Calculated properties

DFT-PBEsol predicts that ScNi2B2 (C2/c) has a unit cell volume (20 atoms) of 216.4 Å³. DFT (r2SCAN) predicts that Ag8Se2S (Cm) has a unit cell volume (Z = 2) of 431.0 Å³. DFT (r2SCAN) predicts that orthorhombic ZnHg4S2Se3 (Imm2) has a unit cell volume of 531.0 Å³ and a number of formula units Z of 2. DFT (r2SCAN) gives CsCl-type RuTi a unit cell volume of 28.96 Å³ and a number of formula units Z of 1.